Formula	Space group	System	Functional	Remark	Result
Ca3Al2Si3O12	Ia-3d	Pr on Ca's site	r2SCAN with HSE06 band edges	-	unpaired electron count excluding 4f shells at charge +1 0.00; unpaired electron count excluding 4f shells at charge 0 1; unpaired electron count excluding 4f shells at charge -1 0.00
MoNbS3Se	P3m1, #156	[11-20] axis strained uniaxially by -0.75%	rVV10	-	softest optical mode frequency at q = 0 (negative if unstable) 23.51 1/cm
Lu2OSeF2	R-3m	-	PET-OMat-S (machine-learned potential)	-	volume 15 Å3/atom
C14H4N4O2S2	P21/c, #14	-	r2SCAN+rVV10 shifted to the HSE06 gap	-	RI at 589 nm (vibration direction 26° from a) 1.84; refractive index (589 nm, 36° from c) 2.59; refractive index n_b at 589 nm 2.80
thallium antimony ditelluride (TlSbTe2)	R-3m, #166	(10-11)-oriented surface, top layer half a plane of Sb, then Te	r2SCAN+rVV10	-	mean tensile surface stress (τ_11 + τ_22)/2 0.1 N/m
lithium copper oxide (LiCuO2)	Pmmm, #47	-	r2SCAN+U	-	theoretical density 3.07 g/cc; formation energy ΔE_cp relative to the most competing phases 71 meV per atom
calcium lanthanum aluminum oxide (CaLaAl3O7)	P21, #4	electrons	HSE06+SOC	-	thermopower at 900 K for a doping level of 1e+18 cm⁻³ -549 uV/K; thermopower at 900 K for a doping level of 1e+19 cm⁻³ -352 uV/K; thermopower at 900 K for a doping level of 1e+20 cm⁻³ -166 uV/K
rock-salt MgO(100) on an orthorhombic BaZnF4(010) substrate	-	-	r2SCAN+rVV10	-	ideal work of separation 0.40 J/m²; shortest nearest-neighbour distance across the interface 2.13 Å; interface dipole 0.44 eV
intermetallic ScNiPtZn	I-4m2, #119	-	r²SCAN	-	3d orbital population per Zn atom (occupied states) 10; band center ε_3d − E_F of occupied Zn states -7.51 eV
francium vanadium telluride (FrVTe2)	C2/c, #15	-	r2SCAN+rVV10	-	distance between the nearest vanadium and tellurium atoms 2.60 Å; distance between the nearest francium and tellurium atoms 3.95 Å
orthorhombic Ag3Sn(100) on an orthorhombic YCuS2(100) substrate	-	-	r2SCAN+rVV10	this method failed a lab check: work of separation	ideal work of separation 0.84 J/m²
Ba6Au3Ga	P21/m	-	r²SCAN	-	D(E_F) with spin-orbit interaction 0.73 per eV per atom
BaCdCl4	P4/nbm	-	an estimate of Ce³⁺'s light (r2SCAN+U ΔSCF and a learned potential's force constants, scaled to measurement)	-	estimated Ce³⁺ 5d→4f emission energy 3.64 eV
nickel germanide (Ni7Ge)	P-6m2, #187	-	rVV10	-	total magnetic moment per atom 0.3 Bohr magnetons per atom
L-Mg2NF	-	nitrogen antisite on the fluorine site	r2SCAN with HSE06 band edges	-	(0/1-) CTL above the VBM 1.22 eV; (0/1-) CTL below the CBM 2.38 eV; (1-/2-) CTL above the VBM 2.12 eV; (1-/2-) CTL below the CBM 1.48 eV
P3TeO9	Cc, #9	-	r²SCAN	-	electron mass parallel to the b-axis 17 m0; conduction-band effective mass along the bc-plane normal 18 m0; conduction-band effective mass along c 39 m0
rock-salt SnP	Fm-3m	-	r²SCAN	-	volume 21 Å3/atom
FeGe contact on ZnO(10-10)	-	-	r2SCAN with HSE06 band edges	this method failed its lab check	Schottky barrier to the conduction band 0.02 eV; Schottky barrier to the valence band 2.48 eV
silver niobium oxide (AgNb3O8)	Ibam, #72	niobium antisite on the silver site	r2SCAN with HSE06 band edges	further charges may be stable	emission linewidth at room temperature for hole capture by the +3 charge state 0.59 eV
vanadium molybdenum oxide (V2Mo2O11)	R-3m, #166	-	HSE	-	computed bandgap 1.8 eV
intermetallic LaRuIrGa2	I-4m2, #119	-	r²SCAN	-	real part of the dielectric constant at a wavelength of 633 nm 0.43; imaginary part of the dielectric function at 633 nm 21
m-zirconium(IV) oxide	-	nitrogen at the oxygen position adjacent to hafnium at the zirconium position	HSE	Hf_Zr–N_O(+5) may not be converged	(5+/4+) CTL above the VBM 0.86 eV; (5+/4+) CTL below the CBM 4.35 eV
Hf2TeS6	C2/m, #12	-	r2SCAN+SOC	The undoped crystal's own electrons and holes change the coefficient by 10 μV/K or more up to 10¹⁸ per cm³ at 900 K, and the second set's often at heavier doping and lower temperature too. Those values hang on the gap, and on giving electrons and holes the same relaxation time. r2SCAN usually makes a gap too narrow. HSE06 gives these bands a gap of 1.75 eV	relaxation-time-normalized electrical conductivity of the undoped crystal at 900 K 0.0029 ×10¹⁸ per Ω m s
RbBiS2	R3m	-	r2SCAN+rVV10	-	energy above the convex hull 16 meV per atom; cohesive energy 3.30 eV atom⁻¹; theoretical density 5.24 g/cc; formation energy with SOC -0.830 eV atom⁻¹
SnMnGeO6	P42nm, #102	T = 600 K	r2SCAN+U	-	cutoff frequency for 50% of the phonon heat transport in 100 nm grains 120 1/cm; cutoff frequency for 90% of the phonon heat transport in 100 nm grains 277 1/cm
antiperovskite MgCo3C	Pm-3m	-	r²SCAN	-	total magnetic moment per atom 0.0 Bohr magnetons per atom
C16H16ClN3O4	P-1	-	r2SCAN+rVV10 shifted to the HSE06 gap	-	photon energy at which the direct absorption coefficient reaches 1 μm⁻¹ 4.38 eV; computed onset–gap separation (E_onset − E_gap) 0.02 eV; photon energy at which the direct absorption coefficient reaches 10 μm⁻¹ 5.07 eV; absorption coefficient at 589 nm from direct transitions 0.00 per μm; η_max of an ideal 0.5 μm thick solar cell (direct transitions only) 0.0 %
GdPS	Pnma, #62	-	r2SCAN shifted to the HSE06 gap	-	computed onset–gap separation (E_onset − E_gap) 0.56 eV; photon energy at which the direct absorption coefficient reaches 10 μm⁻¹ 2.54 eV; absorption coefficient at 589 nm from direct transitions 6.6 per μm; η_max of an ideal 0.5 μm thick solar cell (direct transitions only) 20.2 %
TlBiCdF6	P-31c	-	r²SCAN	-	formation energy from the elements -2.3 eV atom⁻¹
lanthanum platinum aluminum germanide (LaPtAlGe)	Cmcm, #63	-	r²SCAN	-	distance between the nearest platinum and germanium atoms 2.47 Å; distance between the nearest platinum and aluminum atoms 2.53 Å; distance between the nearest lanthanum and germanium atoms 3.27 Å
lithium neptunium titanium sulfide (Li4Np3TiS8)	R-3m, #166	-	r²SCAN	-	size of the spin moment per neptunium atom with spin-orbit interaction included 3.38 Bohr magnetons; size of the spin moment per titanium atom with spin-orbit interaction included 1.07 Bohr magnetons; net spin moment with SOC 12.61 μB per formula unit
C10H20O2	P21, #4	-	r2SCAN+SOC	-	valence-band spin splitting 2 meV; energy separation of the spin-split conduction bands 0.00 meV